First-principles data

Calculations on antisite scandium on the antimony sublattice (ScSb) in monoclinic Sr2ScSbO6 with r²SCAN with HSE06 band edges (remark: further charges may be stable) yield a (-1/-2) level relative to the valence band maximum of 1.26 eV and a (-1/-2) level's depth below the conduction band minimum of 4.45 eV. With DD-RSH-CAM, we obtain for a carbon-for-nitrogen substitution (CN) in Mg2GaSbN4 (No. 31) (Wyck. 4b, frac. coords. 0.25 0.18 0.61) a (0/-1) level relative to the valence band maximum of 2.27 eV and a (0/-1) level's depth below the conduction band minimum of 0.96 eV.